First-principles data

KNaS (space group Pnma)
functional: r2SCAN
cell volume V (12 atoms): 299.2 Å³

Zr2PdAu (space group Fm-3m)
functional: HSE12s
volume of the unit cell: 308.4 Å³
number of formula units Z: 4

Sn (space group C2/m)
functional: vdW-DF2
cell volume V: 533.3 Å³
number of atoms in the cell: 12
volume per atom: 44.44 Å³

SiSH2 (space group Cm)
functional: LDA
volume of the unit cell: 124.9 Å³
number of formula units Z: 2

TaGa2Co (space group F222)
functional: HSE06
unit cell volume: 227.9 Å³
number of atoms in the cell: 16

GaHf2SbO8 (space group Immm)
functional: r2SCAN
unit cell volume: 281.0 Å³
number of atoms in the cell: 24

CaGe(BO3)2 (space group R-3)
functional: r2SCAN
volume of the unit cell (hexagonal axes, 30 atoms): 300.0 Å³
volume per atom: 10.00 Å³

KIr2ZnGe2 (space group P4/nmm)
functional: r²SCAN+rVV10
unit-cell volume: 240.6 Å³
number of atoms in the cell: 12

CuCo3O4 (space group P-3m1)
functional: r²SCAN+U
conventional cell volume (8 atoms): 83.28 Å³

PtRuNi2Si2 (space group P4mm)
functional: rev-vdW-DF2
cell volume (6 atoms): 74.93 Å³

RuBe2H6 (space group R-3)
functional: r2SCAN
volume of the unit cell (hexagonal axes, 27 atoms): 208.4 Å³

RbInO2 (space group P6_3/mmc)
functional: r²SCAN+rVV10
unit cell volume: 122.4 Å³
number of formula units Z: 2